First-principles data

At the r²SCAN+rVV10 level, Rb2NaBiAt6 in Fm-3m shows a cell volume (Z = 4) of 1946 Å³.